First-principles data

Within PBEsol, Pd4Si (Cmmm) is found to have a unit cell volume of 148.6 Å³, a number of atoms in the cell of 10 and a volume per atom of 14.86 Å³.
Within r2SCAN, Fe1 Mn4 W1 (Cmmm, orthorhombic) is found to have a unit cell volume of 162.7 Å³ and a number of formula units Z of 2.